[DFT (PBEsol)] CuSn₂Sb₃ (Cm, No. 8): cell volume V = 744.6 Å³, number of formula units Z = 4
[r2SCAN+rVV10] Mo₂AsTe₄ (R3̄m, No. 166): unit-cell volume (hexagonal axes, Z = 6) = 1077 Å³, volume per atom = 25.64 Å³